DFT results

[DFT-r2SCAN] Ta2Nb10RhAu3 [Pmmm, No. 47]: energy above hull = 17 meV/atom, cohesive energy = 6.17 eV/atom, states at Fermi level = 1.33 per eV per atom, unenhanced Sommerfeld coefficient = 50.1 mJ/(mol K²), density = 11.73 g/cm³, formation energy with spin-orbit coupling = -0.201 eV/atom
[DFT-r2SCAN] LaRu2Sb2 [I4/mmm, No. 139]: energy above hull = 102 meV/atom, cohesive energy = 4.92 eV/atom, states at Fermi level = 0.44 per eV per atom, unenhanced Sommerfeld coefficient = 5.20 mJ/(mol K²), density = 8.81 g/cm³, formation energy with spin-orbit coupling = -0.594 eV/atom
[r²SCAN+U] NiIrO4 [Cmmm, No. 65]: energy above hull = 0.0 meV/atom, states at Fermi level = 0.26 per eV per atom, unenhanced Sommerfeld coefficient = 3.60 mJ/(mol K²), density = 8.42 g/cm³, formation energy with spin-orbit coupling = -1.025 eV/atom
[r²SCAN+rVV10] Pr4SiBr6 [Pbam, No. 55]: energy above hull = 32 meV/atom, states at Fermi level = 0.31 per eV per atom, unenhanced Sommerfeld coefficient = 8.1 mJ/(mol K²), density = 4.31 g/cm³
[DFT-r2SCAN] Ba2Pd4As3P [P-4m2, No. 115]: energy above hull = 34 meV/atom, cohesive energy = 4.08 eV/atom, states at Fermi level = 0.56 per eV per atom, unenhanced Sommerfeld coefficient = 13.2 mJ/(mol K²), density = 7.64 g/cm³
[DFT-r2SCAN] MoSi2-type Ti2Zn: energy above hull = 0.0 meV/atom, cohesive energy = 3.79 eV/atom, states at Fermi level = 0.90 per eV per atom, unenhanced Sommerfeld coefficient = 6.36 mJ/(mol K²), density = 5.55 g/cm³
[DFT-r2SCAN] Sr2PdAu3As4 [P-4m2, No. 115]: energy above hull = 127 meV/atom, cohesive energy = 3.56 eV/atom, states at Fermi level = 0.37 per eV per atom, unenhanced Sommerfeld coefficient = 8.8 mJ/(mol K²), density = 8.99 g/cm³, formation energy with spin-orbit coupling = -0.623 eV/atom
[DFT-r2SCAN] V6Al2Sn [C2/m, No. 12]: energy above hull = 116 meV/atom, cohesive energy = 4.41 eV/atom, states at Fermi level = 0.68 per eV per atom, unenhanced Sommerfeld coefficient = 14.31 mJ/(mol K²), density = 5.92 g/cm³, formation energy with spin-orbit coupling = -0.133 eV/atom
[DFT-r2SCAN] Ca6Au3Zn [P2_1/m, No. 11]: energy above hull = 79 meV/atom, cohesive energy = 2.97 eV/atom, states at Fermi level = 0.62 per eV per atom, unenhanced Sommerfeld coefficient = 14.7 mJ/(mol K²), density = 5.11 g/cm³, formation energy with spin-orbit coupling = -0.553 eV/atom
[DFT-r2SCAN] YAg2Zn2 [C2/m, No. 12]: energy above hull = 76 meV/atom, cohesive energy = 2.80 eV/atom, states at Fermi level = 0.34 per eV per atom, unenhanced Sommerfeld coefficient = 4.00 mJ/(mol K²), density = 7.75 g/cm³
[r²SCAN+rVV10] FeZrTe2 [Pmna, No. 53]: energy above hull = 171 meV/atom, cohesive energy = 4.60 eV/atom, states at Fermi level = 0.48 per eV per atom, unenhanced Sommerfeld coefficient = 4.52 mJ/(mol K²), density = 6.51 g/cm³, formation energy with spin-orbit coupling = -0.614 eV/atom
[DFT-r2SCAN] NbV2Ga4 [I4/mmm, No. 139]: energy above hull = 0.0 meV/atom, cohesive energy = 4.22 eV/atom, states at Fermi level = 0.43 per eV per atom, unenhanced Sommerfeld coefficient = 7.07 mJ/(mol K²), density = 7.50 g/cm³
[DFT-r2SCAN] Nb2V2W3 [C2/m, No. 12]: energy above hull = 68 meV/atom, cohesive energy = 6.60 eV/atom, states at Fermi level = 0.91 per eV per atom, unenhanced Sommerfeld coefficient = 15.05 mJ/(mol K²), density = 12.65 g/cm³, formation energy with spin-orbit coupling = -0.002 eV/atom
[DFT-r2SCAN] MnZr2Se4 [C2/m, No. 12]: energy above hull = 11 meV/atom, cohesive energy = 4.92 eV/atom, states at Fermi level = 0.30 per eV per atom, unenhanced Sommerfeld coefficient = 5.04 mJ/(mol K²), density = 5.89 g/cm³
[DFT-r2SCAN] Ca2Pd3Ga4Sn [P-4m2]: energy above hull = 48 meV/atom, cohesive energy = 3.77 eV/atom, states at Fermi level = 0.43 per eV per atom, unenhanced Sommerfeld coefficient = 10.0 mJ/(mol K²), density = 6.71 g/cm³, formation energy with spin-orbit coupling = -0.661 eV/atom
[DFT-r2SCAN] Zr2Mn3Ni4 [C2/m, No. 12]: energy above hull = 71 meV/atom, cohesive energy = 4.68 eV/atom, states at Fermi level = 0.70 per eV per atom, unenhanced Sommerfeld coefficient = 14.76 mJ/(mol K²), density = 7.73 g/cm³